Simulation summary

r2SCAN predicts that Mg24Zr5 in I-43m has a cell volume of 1293 Å³, a number of atoms in the cell of 58 and a volume per atom of 22.30 Å³.
r2SCAN predicts that RhZn2 in I4/mmm has a cell volume (Z = 2) of 80.76 Å³.
PET-OMat-S (machine-learned potential) predicts that Rb2NiO2 in I4/mmm has a cell volume of 235.0 Å³ and a number of atoms in the cell of 10.
r2SCAN gives SrPbSn2O6 in I-42m a cell volume (20 atoms) of 268.4 Å³.
r2SCAN+rVV10 predicts that vacancy-ordered double perovskite cesium platinum iodide has a cell volume (36 atoms) of 1454 Å³.
PBEsol gives cesium tin bromide in R-3m a cell volume (hexagonal axes, Z = 3) of 572.5 Å³.
OFR2 gives double perovskite strontium aluminum niobate a cell volume (Z = 4) of 469.7 Å³ and a volume per atom of 11.74 Å³.
r2SCAN predicts that half-Heusler LiAuSb has a cell volume of 259.2 Å³ and a number of formula units Z of 4.
PBEsol predicts that chromium tetraphosphide in C2/c has a cell volume of 289.4 Å³ and a number of atoms in the cell of 20.
r2SCAN+SOC gives Pd5Pb in R32 a cell volume (hexagonal axes) of 290.5 Å³, a number of atoms in the cell of 18 and a volume per atom of 16.14 Å³.
r2SCAN predicts that SrGaSiH in P3m1 has a cell volume of 74.92 Å³ and a number of atoms in the cell of 4.
r2SCAN predicts that CsRbK4Te2H2 in I4/mmm has a cell volume of 669.9 Å³ and a number of formula units Z of 2.